First-principles data

DFT-r2SCAN predicts that BaHAsO₄·H₂O (Pbca) has an electrons per atom (filled shells, As 4p) of 1.2, a band centre from the valence band top (filled shells, As 4p) of -3.95 eV, an electrons per atom (filled shells, O 2p) of 5.1 and a band centre from the valence band top (filled shells, O 2p) of -2.10 eV. DFT-r2SCAN predicts that intermetallic Sc₆CoSn₂ (P6̄2m) has an electrons per atom (filled shells, Sc 3d) of 1.8, a band centre from the Fermi level (filled shells, Sc 3d) of -1.40 eV, an electrons per atom (filled shells, Co 3d) of 7.9, a band centre from the Fermi level (filled shells, Co 3d) of -1.70 eV, an electrons per atom (filled shells, Sn 5s) of 1.4 and a band centre from the Fermi level (filled shells, Sn 5s) of -7.79 eV. DFT-r2SCAN gives intermetallic LaAg₂Zn₃ (Cmcm) an electrons per atom (filled shells, La 5d) of 2.6, a band centre from the Fermi level (filled shells, La 5d) of -1.97 eV, an electrons per atom (filled shells, La 4f) of 0.2, a band centre from the Fermi level (filled shells, La 4f) of -1.31 eV, an electrons per atom (filled shells, Ag 4d) of 9.8 and a band centre from the Fermi level (filled shells, Ag 4d) of -5.21 eV. DFT-r2SCAN predicts that intermetallic TiNb₁₁ (Cmmm) has an electrons per atom (filled shells, Ti 3d) of 2.7, a band centre from the Fermi level (filled shells, Ti 3d) of -1.21 eV, an electrons per atom (filled shells, Nb 4d) of 4.3 and a band centre from the Fermi level (filled shells, Nb 4d) of -1.65 eV. DFT-r2SCAN gives intermetallic Sr₃AgZn (P2₁/m) an electrons per atom (filled shells, Ag 4d) of 9.9, a band centre from the Fermi level (filled shells, Ag 4d) of -4.93 eV, an electrons per atom (filled shells, Zn 3d) of 10 and a band centre from the Fermi level (filled shells, Zn 3d) of -7.32 eV. DFT-r2SCAN predicts that La3YIn (Cmcm) has an electrons per atom (filled shells, In 5s) of 1.2, a band centre from the Fermi level (filled shells, In 5s) of -5.35 eV, an electrons per atom (filled shells, In 5p) of 2.2 and a band centre from the Fermi level (filled shells, In 5p) of -1.44 eV. DFT-r2SCAN predicts that CsCd(NO₂)₃ (R3) has an electrons per atom (filled shells, Cs 5p) of 6.0, a band centre from the valence band top (filled shells, Cs 5p) of -6.45 eV, an electrons per atom (filled shells, Cd 4d) of 10, a band centre from the valence band top (filled shells, Cd 4d) of -7.00 eV, an electrons per atom (filled shells, N 2p) of 2.6 and a band centre from the valence band top (filled shells, N 2p) of -6.68 eV. DFT-r2SCAN gives LaNiCuGaSn (P4/nmm) an electrons per atom (filled shells, La 5d) of 2.2, a band centre from the Fermi level (filled shells, La 5d) of -2.42 eV, an electrons per atom (filled shells, La 4f) of 0.2, a band centre from the Fermi level (filled shells, La 4f) of -1.68 eV, an electrons per atom (filled shells, Ni 3d) of 8.9 and a band centre from the Fermi level (filled shells, Ni 3d) of -1.86 eV. DFT-r2SCAN predicts that intermetallic VPt₆Ga (P4/mmm) has an electrons per atom (filled shells, V 3d) of 3.7, a band centre from the Fermi level (filled shells, V 3d) of -2.44 eV, an electrons per atom (filled shells, Pt 5d) of 8.9, a band centre from the Fermi level (filled shells, Pt 5d) of -3.74 eV, an electrons per atom (filled shells, Ga 4s) of 1.3 and a band centre from the Fermi level (filled shells, Ga 4s) of -7.09 eV. DFT-r2SCAN gives titanium gold antimonide (Ti₅AuSb₃) (P6₃/mcm) an electrons per atom (filled shells, Ti 3d) of 3.1, a band centre from the Fermi level (filled shells, Ti 3d) of -1.67 eV, an electrons per atom (filled shells, Au 5d) of 9.6, a band centre from the Fermi level (filled shells, Au 5d) of -5.47 eV, an electrons per atom (filled shells, Sb 5s) of 1.5 and a band centre from the Fermi level (filled shells, Sb 5s) of -10.46 eV. r2SCAN+rVV10 gives Cs₂IrCl₂F₄ (I4/mmm) an electrons per atom (filled shells, Cs 5p) of 6.0, a band centre from the valence band top (filled shells, Cs 5p) of -6.95 eV, an electrons per atom (filled shells, Ir 5d) of 6.6, a band centre from the valence band top (filled shells, Ir 5d) of -3.32 eV, an electrons per atom (filled shells, Cl 3p) of 5.5 and a band centre from the valence band top (filled shells, Cl 3p) of -2.41 eV. r2SCAN+rVV10 predicts that Rb2LiCdBr5 (Cmc21) has an electrons per atom (filled shells, Rb 4p) of 6.0, a band centre from the valence band top (filled shells, Rb 4p) of -8.91 eV, an electrons per atom (filled shells, Cd 4d) of 10, a band centre from the valence band top (filled shells, Cd 4d) of -7.07 eV, an electrons per atom (filled shells, Br 4p) of 5.7 and a band centre from the valence band top (filled shells, Br 4p) of -1.05 eV. DFT-r2SCAN predicts that Y2Pd3Ga4 (Cmce) has an electrons per atom (filled shells, Ga 4p) of 2.2 and a band centre from the Fermi level (filled shells, Ga 4p) of -2.96 eV. DFT-r2SCAN gives Ca₂OTe (P4/nmm) an electrons per atom (filled shells, O 2p) of 5.4, a band centre from the valence band top (filled shells, O 2p) of -2.37 eV, an electrons per atom (filled shells, Te 5s) of 1.8, a band centre from the valence band top (filled shells, Te 5s) of -9.84 eV, an electrons per atom (filled shells, Te 5p) of 5.4 and a band centre from the valence band top (filled shells, Te 5p) of -1.36 eV. r2SCAN+U predicts that barium manganese scandium oxide (Ba₄Mn₃ScO₁₂) (R3̄m) has an electrons per atom (filled shells, O 2p) of 5.1 and a band centre from the Fermi level (filled shells, O 2p) of -2.02 eV. r2SCAN+U gives copper manganese chromium oxide (CuMnCr₂O₆) (P1) an electrons per atom (filled shells, O 2p) of 5.0 and a band centre from the valence band top (filled shells, O 2p) of -4.08 eV. r2SCAN+rVV10 predicts that C9H5AsS2 (P21/c) has an electrons per atom (filled shells, As 4p) of 2.9, a band centre from the valence band top (filled shells, As 4p) of -3.00 eV, an electrons per atom (filled shells, S 3p) of 3.9 and a band centre from the valence band top (filled shells, S 3p) of -4.33 eV. DFT-r2SCAN gives intermetallic Y₂Ir₃PtAl₄ (P4̄m2) an electrons per atom (filled shells, Al 3p) of 2.1 and a band centre from the Fermi level (filled shells, Al 3p) of -3.69 eV. DFT-r2SCAN gives Ag3TeSe (R32) an electrons per atom (filled shells, Ag 4d) of 9.8, a band centre from the Fermi level (filled shells, Ag 4d) of -4.15 eV, an electrons per atom (filled shells, Te 5s) of 1.9, a band centre from the Fermi level (filled shells, Te 5s) of -11.40 eV, an electrons per atom (filled shells, Te 5p) of 4.5 and a band centre from the Fermi level (filled shells, Te 5p) of -2.85 eV. r2SCAN+U gives barium plutonium ruthenium oxide (Ba₄PuRu₃O₁₂) (R3̄m) an electrons per atom (filled shells, Ru 4d) of 5.9, a band centre from the Fermi level (filled shells, Ru 4d) of -3.83 eV, an electrons per atom (filled shells, O 2p) of 4.9 and a band centre from the Fermi level (filled shells, O 2p) of -3.98 eV. DFT-r2SCAN predicts that intermetallic Ba₂Sr₂Cu (P4/mmm) has an electrons per atom (filled shells, Ba 5p) of 6.0, a band centre from the Fermi level (filled shells, Ba 5p) of -14.69 eV, an electrons per atom (filled shells, Cu 3d) of 9.9 and a band centre from the Fermi level (filled shells, Cu 3d) of -2.98 eV. DFT-r2SCAN gives PbGe(PO4)2 (C2/c) an electrons per atom (filled shells, Ge 4p) of 1.0, a band centre from the valence band top (filled shells, Ge 4p) of -6.75 eV, an electrons per atom (filled shells, P 3p) of 1.1, a band centre from the valence band top (filled shells, P 3p) of -5.33 eV, an electrons per atom (filled shells, O 2p) of 5.0 and a band centre from the valence band top (filled shells, O 2p) of -2.99 eV. r2SCAN+rVV10 gives Cs₃K₃Te₂Se₄ (P6̄2m) an electrons per atom (filled shells, Te 5p) of 4.8, a band centre from the valence band top (filled shells, Te 5p) of -1.38 eV, an electrons per atom (filled shells, Se 4p) of 4.8 and a band centre from the valence band top (filled shells, Se 4p) of -1.72 eV. DFT-r2SCAN predicts that NiAs-type TiSb has an electrons per atom (filled shells, Ti 3d) of 2.9, a band centre from the Fermi level (filled shells, Ti 3d) of -1.94 eV, an electrons per atom (filled shells, Sb 5s) of 1.6, a band centre from the Fermi level (filled shells, Sb 5s) of -9.87 eV, an electrons per atom (filled shells, Sb 5p) of 3.8 and a band centre from the Fermi level (filled shells, Sb 5p) of -3.16 eV.